According to r2SCAN, the Ta-Fe-Al compound TaFe$_5$Al$_4$ (P4/mmm) has a N(E$_F$) of 0.36 per eV per atom.

According to r2SCAN+U, LaMnO$_6$RbW (P2$_1$) has a modulus of the Mn atomic spin moment with SO coupling of 4.20 μB.

According to r2SCAN+rVV10, Al$_2$Br$_2$SSe (Cm) has an effective mass of electrons along the crystallographic b axis of 0.19 m_e, an electron m* at 3° relative to the c axis of 1.4 m_e and an electron effective mass m* along a direction tilted 3° from the reciprocal axis a* of 20 m_e.

According to MS2, the Ni-Ag compound NiAg$_3$ (P4/nmm) (in the NiPt$_3$ lattice) has a magnetic moment of 0.12 Bohr magnetons per atom.

According to r2SCAN+U+rVV10, the thallium copper rhodium chloride TlCuRhCl$_6$ (C2) has an energy above hull (E$_{hull}$) of 55 meV atom⁻¹, a calculated density of 4.21 g/cm3 and a formation energy with SOC of -0.831 eV atom⁻¹.

At the r2SCAN level, the (211) surface of tantalum iron phosphide TaFe$_4$P$_2$ (P4$_2$/mnm) shows a vacuum work function of 4.47 eV.

At the r2SCAN+rVV10 level, the cesium titanium telluride CsTi$_5$Te$_8$ (C2/m) shows a N(E$_F$) of 0.38 per eV per atom.

At the r2SCAN level, La3MgIr2 (Ibam) shows a minimum Mg–Ir interatomic distance of 2.67 Å and a minimum La–Ir interatomic distance of 2.90 Å.

At the HSE03 level, CaPd2Ga3 (P6/mmm) shows a calculated electronic band gap of 0.00 eV.

At the PBEsol level, rhombohedral Bi (R$\bar{3}$m) (+3% uniaxial strain parallel to [1$\bar{1}$00]) (remark: doubtful: it relaxed to a cell whose proportions differ from the given one's by over 8%) shows a lowest ω$_{opt}$(Γ) (< 0 if imaginary) of 56.52 cm^-1.

At the HSE06 level, AsB$_3$O$_6$ (C2) shows a calculated min. direct gap of 6.47 eV and a calculated band gap including spin-orbit coupling of 6.14 eV.

According to PBEsol+DMFT, the Ti-Co-Pt-Al compound TiCoPtAl (F$\bar{4}$3m) (+2.4% uniaxial strain parallel to [001]) has a largest lasting magnetic moment of any d shell in the paramagnetic regime of 1.065 μB and a largest equal-time local magnetic moment of any d shell of 1.592 μB.

According to r2SCAN, the manganese germanide Mn$_{12}$Ge$_5$ (R32) has a shear elastic modulus of 40.7 GPa, a Young's modulus of 103 GPa, a Poisson ratio of 0.26, a calculated density of 6.78 g/cm3, a modulus of hydrostatic compression of 71.0 GPa and a universal elastic anisotropy (A$_U$) of 0.35.

At the r2SCAN level, the zinc molybdenum nitride ZnMoN$_2$ (P6$_3$/mmc) (600 K) shows a frequency below which phonons contribute 50% of κ$_L$ in 100 nm grains of 191 cm^-1 and a frequency below which phonons contribute 90% of κ$_L$ in 100 nm grains of 321 cm^-1.

At the r2SCAN level, Eu(OH)I (C2/m) shows a maximum phonon frequency of 3748 cm^-1, a frequency of the highest longitudinal optical (LO) mode at the Γ point of 3748 cm^-1, a phonon band centre of 518 cm^-1, a first-moment Debye temperature of 994 K, a largest phonon band gap of 3076 cm^-1 and a zero-point energy correction of 96.3 meV atom⁻¹.

According to r2SCAN, Gd$_2$MgO$_2$Se$_2$ (R$\bar{3}$m) has a calculated min. direct gap of 2.69 eV.

At the r2SCAN level, the Ca-Y-Pd compound CaYPd$_2$ (P4/mmm) shows a CIE L* of 81, a color coordinate a* of 3, a colour coordinate b* of 20 and a chroma C* of 20.

At the r2SCAN level, the lanthanum manganese gallium carbide LaMn$_2$Ga$_2$C (P4/mmm) shows a unit-cell edge length a of 4.111 Å, a unit-cell parameter c of 5.715 Å, a calculated density of 6.880 g/cm3, an average nearest-neighbor distance of 2.363 Å and an average nearest-neighbor distance around Ga (CN = 4) of 2.578 Å.

According to r2SCAN+rVV10, RbCeTeSe (R3m) has a Te 5s-band center vs. VBM (occupied states) of -10.37 eV, a per-atom electron population of the occupied Te(5p) states of 4.8, a Te 5p-band center vs. VBM (occupied states) of -1.99 eV, a per-atom electron population of the occupied Se(4p) states of 4.8 and a Se 4p-band center vs. VBM (occupied states) of -2.62 eV.

At the r2SCAN+rVV10 level, the gold tin arsenide AuSn$_4$As$_2$ (P$\bar{1}$) shows a reflectance (λ = 450 nm) of 63 %, a reflectance (λ = 550 nm) of 66 %, a reflectance (λ = 633 nm) of 67 % and a reflectance (λ = 650 nm) of 68 %.

According to r2SCAN, the yttrium aluminum silicide Y$_3$Al$_3$Si (Imm2) has a K/μ of 1.47, a longitudinal sound velocity of 6.00 km s⁻¹, a transverse wave speed c$_T$ of 3.58 km s⁻¹, an average speed of sound of 3.96 km s⁻¹, a Debye temperature of 414 K and a minimum phonon thermal conductivity of 0.90 W m⁻¹ K⁻¹.

According to r2SCAN+rVV10 and r2SCAN, SnGe2Se3 (P3m1) has an elastic constant C$_{11}$ of 98.2 GPa, an elastic constant C$_{12}$ of 24.7 GPa, an elastic constant C$_{13}$ of 26.7 GPa, an elastic constant C$_{33}$ of 35.6 GPa, an elastic constant C$_{44}$ of 32.4 GPa and an elastic constant C$_{14}$ of 22.3 GPa.

According to HSE06 + SOC, Sr5As2P6 (C2/m) has an intrinsic conductivity per unit relaxation time (σ/τ) at T = 900 K of 0.00026 ×10¹⁸ per Ω m s.

At the r2SCAN+rVV10 level, Heusler Ru$_2$SnZr shows a shear elastic modulus of 118 GPa and a Young's modulus of 300 GPa.

According to r2SCAN+U, BiMn$_2$O$_6$P (Pnma) has an average QTAIM atomic volume of Bi of 20.5 Å³, an average QTAIM atomic volume of Mn of 11.2 Å³, an average QTAIM atomic volume of P of 2.8 Å³ and an average QTAIM atomic volume of O of 14.4 Å³.

At the r2SCAN level, paired Ir-on-Na and Na-on-Ir antisites in sodium iridium phosphide NaIr$_2$P$_2$ (I4/mmm) (charge: 0) (remark: ends as another defect, in which an exchanged atom lies far from the site that it was given) shows an energy cost of swapping two nearby atoms of 4.46 eV.

According to r2SCAN, CaLa$_3$O$_4$Se$_3$ (Amm2) has an interband ε$_2$ at 3 eV of 0.89 and an interband ε$_2$ at 5 eV of 4.2.

At the r2SCAN+rVV10 level, C$_{14}$H$_{10}$FNO$_2$ (P2$_1$) shows an energy above hull (E$_{hull}$) of 296 meV atom⁻¹, a cohesive energy E$_c$ of 5.26 eV atom⁻¹ and a calculated density of 1.56 g/cm3.

According to r2SCAN+rVV10, a film of D88 pentatitanium trisilicide (10$\bar{1}$0) on cubic V$_3$Sn (100) has a work of separation W$_{sep}$ of 4.20 J/m², a minimum distance across the interface d$_{min}$ of 2.40 Å and a work function of the film minus that of the substrate of 0.22 eV.

According to r2SCAN, the Hf-Rh-Al compound HfRh$_5$Al$_4$ (P4/mmm) has an ε$_1$ at 633 nm of -1.1 and an ε″(633 nm) of 16.

At the HSE06 with spin-orbit coupling where it matters, averaged at 300 K, over all directions level, MgSi5C5 (P3m1) shows an avg. m$_h$* at the HSE06 level of 0.55 m_e.

At the r2SCAN level, the La-Ag-Sn compound La$_3$Ag$_2$Sn$_4$ (C2/m) shows an ε$_1$ at 633 nm of 6.3 and an ε″(633 nm) of 20.